First-principles data

PBEsol run on Hf2 O6 U1 (space group C2/m) finished: unit-cell volume = 248.4 Å³, number of formula units Z = 2
PBE run on HfZrCoP (space group P21/m) finished: unit-cell volume (8 atoms) = 131.5 Å³
SCAN run on Pt (space group R-3m) finished: unit-cell volume (hexagonal axes, 9 atoms) = 133.9 Å³
PET-OMAD-S (machine-learned potential) run on Ge2 Mg1 (space group R3̄m) finished: unit-cell volume (hexagonal axes) = 184.3 Å³, number of formula units Z = 3, volume per atom = 20.48 Å³